First-principles data

Crystal & Space group & Theory & Result \\
\hline
AgFPbS & P4/nmm, tetragonal & DFT-r2SCAN & m_n* parallel to the (001) plane 0.81 m_e; m_e*[001] 1.4 m_e \\
calcium tellurate (CaTeO4) & Pbcn, orthorhombic & DFT-r2SCAN & m_e*[001] 0.51 m_e; effective electron mass in the b direction 0.53 m_e; electron effective mass along [100] 0.77 m_e \\
dinitrogen trioxide (N2O3) & P2_12_12_1, orthorhombic & r2SCAN+rVV10 & effective electron mass in the b direction 10 m_e; m_e*[001] 14 m_e; electron effective mass along [100] 17 m_e \\
Cl12Mn5Na & C2/m, monoclinic & r2SCAN+U+rVV10 & electron effective mass along [100] 2.6 m_e; effective electron mass in the b direction 6.5 m_e \\
Cs2PtF5 & P4/mmm & DFT-r2SCAN & m_e*[001] 0.16 m_e \\
hafnium trisulfide (HfS3) & P2_1/m, monoclinic & r2SCAN+rVV10 & effective electron mass in the b direction 0.28 m_e; electron effective mass at 2° from the a axis 1.1 m_e; electron effective mass m_e* at 2° from the (001) normal 14 m_e \\
CrF4Ra & I4/mcm, tetragonal & r2SCAN+U & m_n* parallel to the (001) plane 0.67 m_e; m_e*[001] 0.59 m_e \\
SrCaCrF7 & Pnma & r2SCAN+U & effective electron mass in the b direction 3.8 m_e; m_e*[001] 18 m_e \\
Co3K2Se4 & Fmmm, orthorhombic & DFT-r2SCAN & electron effective mass along [100] 1.0 m_e; effective electron mass in the b direction 2.3 m_e; m_e*[001] 5.8 m_e \\
MgMo3S4 & P-1, triclinic & DFT-r2SCAN & conduction-band effective mass at 12° from the c axis 0.71 m_e; electron effective mass m_e* at 15° to [1−10] 0.79 m_e; electron effective mass m_e* at 23° to [110] 1.8 m_e \\
C20H40CoN4O12 & P-1, triclinic & r2SCAN+rVV10 & conduction-band effective mass at 2° from the c axis 6.8 m_e \\
H2NpO6P2 & C2/m, monoclinic & r2SCAN+rVV10 & effective electron mass in the b direction 3.3 m_e \\